First-principles data

At the r2SCAN+rVV10 level, the 1L-h-BN/molybdenum(111) interface shows a unrelaxed work of separation of 0.427 J/m², a spacing of 3.06 Å, a work function of the contact of 4.106 eV and a change of vacuum level on adding the sheet of -1.057 eV.